{"compound": "monoclinic C7H6Cl2N4", "space_group": "P2_1/c", "system": "S substitutional on Cl, 4e site (0.39, 0.1, 0.78), in equilibrium with the decomposition products of the host", "method": "r2SCAN+rVV10 with HSE06 band edges", "energy of defect formation with the Fermi level at the gap centre [eV]": 1.75}